With r2SCAN, we obtain for HfAg (P21/m) a volume of the conventional unit cell of 78.83 Å³ and a number of formula units Z of 2.
With r2SCAN, we obtain for Co2Ni3In (P3m1) a unit-cell volume of 229.0 Å³ and a number of formula units Z of 3.
With r2SCAN, we obtain for WGe2 (Pnma) a cell volume of 188.8 Å³ and a number of atoms in the cell of 12.
With PET-OMat-S (machine-learned potential), we obtain for RuPt2Ni2Si5 (P4mm) a unit-cell volume (10 atoms) of 129.2 Å³.
Calculations on Cl (I4/m) with LDA yield a volume of the conventional unit cell of 402.8 Å³ and a number of atoms in the cell of 16.
Calculations on tsumoite (BiTe) with PBE+D3(BJ) yield a volume of the conventional unit cell (Z = 6) of 404.0 Å³.
Calculations on V3Mo5 (Im-3m) with SevenNet-l3i5 (machine-learned potential) yield a cell volume V of 239.6 Å³, a number of formula units Z of 2 and a volume per atom of 14.98 Å³.
Calculations on Fe4Pd4Pt5 (I4/m) with PET-OMat-S (machine-learned potential) yield a volume of the unit cell of 380.3 Å³ and a number of formula units Z of 2.
With PBEsol, we obtain for BaSrHf2O6 (P4/mmm) a unit cell volume of 140.4 Å³ and a number of formula units Z of 1.
With r2SCAN, we obtain for SnC (P63mc) a volume of the conventional unit cell (Z = 4) of 128.7 Å³ and a volume per atom of 16.09 Å³.
With r2SCAN+U, we obtain for Fe2(PO4)3 (R-3c) a volume of the unit cell (hexagonal axes) of 1472 Å³ and a number of formula units Z of 6.
With PET-MAD-S 1.6 (machine-learned potential), we obtain for CsKPdBr4 (Pmmm) a unit cell volume (7 atoms) of 268.2 Å³ and a volume per atom of 38.32 Å³.
With PBE, we obtain for MoVB2 (I41md) a cell volume V of 156.1 Å³, a number of atoms in the cell of 16 and a volume per atom of 9.755 Å³.
Calculations on TlCdBr3 (Pnma) with PBE yield a unit cell volume of 647.4 Å³ and a number of formula units Z of 4.
With PBEsol, we obtain for CdGeP2 chalcopyrite a unit cell volume of 354.6 Å³ and a number of formula units Z of 4.
Calculations on BaCaPd2O5 (P-1) with r2SCAN yield a unit cell volume (18 atoms) of 280.1 Å³.
Calculations on Mn2NiCuN (P4/mmm) with r2SCAN yield a unit cell volume (Z = 1) of 57.10 Å³.
With PBE, we obtain for Mg2AuAgCd2 (P-6m2) a conventional cell volume of 120.5 Å³ and a number of atoms in the cell of 6.
With PET-OMat-S+D3(BJ) (machine-learned potential), we obtain for In2GaAlP4 (P-4m2) a cell volume of 181.9 Å³ and a number of atoms in the cell of 8.
Calculations on CaCu2SiSe4 (I-42m) with HSE06 yield a unit cell volume (Z = 2) of 376.0 Å³.
Calculations on Rh2In3As (Fmm2) with r2SCAN yield a conventional cell volume of 451.0 Å³ and a number of formula units Z of 4.
With LDA, we obtain for YSc2GaN4 (C2/m) a unit cell volume of 182.5 Å³ and a number of formula units Z of 2.
With r2SCAN, we obtain for palmierite-type Ba3Nb2O8 (R-3m) a unit cell volume (hexagonal axes, 39 atoms) of 679.8 Å³.
Calculations on Sc3AlN4 (R-3m) with LDA yield a conventional cell volume (hexagonal axes) of 244.4 Å³ and a number of formula units Z of 3.